Calculated properties

Zn2SeS [P-4m2], Zn vacancy
functional: r2SCAN with HSE06 band edges
FWHM at 300 K of the luminescence from electron capture by a centre of charge -1: 0.32 eV

PtSe2F [P-1]
functional: hybrid DFT (HSE06)
calculated E_g^dir: 1.33 eV
calculated band gap including spin-orbit coupling: 0.64 eV
calculated direct band gap with SOC: 1.26 eV